orthorhombic ordered Ti₃Te₁.₅Se₀.₅ (Amm2) was studied in r²SCAN+D3(BJ), where its Se–neighbour distance averaged over the 5 closest atoms equals 2.618 Å.